Calculated properties

Calculations on Li$_4$BaB$_2$N$_4$ (space group No. 2) with DFT-r2SCAN yield a convex hull distance ΔE$_{hull}$ of 0.0 meV atom⁻¹, a crystal binding energy relative to isolated atoms of 4.68 eV per atom and a ρ of 3.20 g cm⁻³.
With DFT-r2SCAN, we obtain for Rb$_3$ScSi$_2$O$_7$ (space group No. 194) a convex hull distance ΔE$_{hull}$ of 0.0 meV atom⁻¹, a crystal binding energy relative to isolated atoms of 5.59 eV per atom and a ρ of 4.02 g cm⁻³.
With r2SCAN+rVV10, we obtain for PuCl$_6$ (space group No. 148) a convex hull distance ΔE$_{hull}$ of 157 meV atom⁻¹, a crystal binding energy relative to isolated atoms of 3.09 eV per atom, a ρ of 3.88 g cm⁻³ and a spin-orbit-corrected formation energy per atom of -1.475 eV per atom.
Calculations on Ba$_5$Bi$_5$O$_{13}$ (space group No. 5) with DFT-r2SCAN yield a convex hull distance ΔE$_{hull}$ of 57 meV atom⁻¹, a crystal binding energy relative to isolated atoms of 4.56 eV per atom, a ρ of 7.65 g cm⁻³ and a spin-orbit-corrected formation energy per atom of -1.925 eV per atom.
With r2SCAN+rVV10, we obtain for CH$_6$Br$_3$CaP (space group No. 1) a convex hull distance ΔE$_{hull}$ of 7 meV atom⁻¹, a crystal binding energy relative to isolated atoms of 3.42 eV per atom and a ρ of 2.51 g cm⁻³.
Calculations on K$_2$NaCeCl$_6$ (space group No. 14) with r2SCAN+U yield a convex hull distance ΔE$_{hull}$ of 27 meV atom⁻¹ and a ρ of 2.54 g cm⁻³.
With DFT-r2SCAN, we obtain for KZn4As3 (space group R-3m, rhombohedral) a convex hull distance ΔE$_{hull}$ of 8 meV atom⁻¹, a crystal binding energy relative to isolated atoms of 2.30 eV per atom and a ρ of 5.00 g cm⁻³.
Calculations on SrMg$_{14}$NiO$_{16}$ (space group No. 123) with r2SCAN+U yield a convex hull distance ΔE$_{hull}$ of 99 meV atom⁻¹ and a ρ of 3.89 g cm⁻³.